DFT results

Within a thermal average over PBEsol's bands (fitted to HSE06's), Ag2BeSnS4 (space group I-4) (carriers: electrons) is found to have an electron conductivity mass m*_c of 0.25 m_0.